{"compound": "LiMgPO4", "space_group": "I-4", "method": "r²SCAN", "theoretical density [g/cm^3]": 2.55, "cohesive energy per atom [eV per atom]": 5.24}